DFT results

## delafossite AgInO2 (space group R-3m)
r²SCAN results
Hill shear modulus: 31.60 GPa
Young's modulus (Voigt–Reuss–Hill average): 87.51 GPa
elastic stiffness constant C11: 180.7 GPa
elastic stiffness constant C12: 75.24 GPa
elastic stiffness constant C13: 86.95 GPa
elastic stiffness constant C33: 322.8 GPa

## τ-MnAl (space group P4/mmm)
TPSS results
E_form: -0.29 eV atom⁻¹
lab value: MnAl (phase not stated): formation enthalpy -43.4 kJ/mol, or -0.225 eV/atom

## KYMgSeS2 (space group R3m)
r²SCAN results
E_form: -1.94 eV atom⁻¹

## Mg₃NiSb (space group P6₃/m, no. 176)
r²SCAN+rVV10 results
computed energy gap: 0.00 eV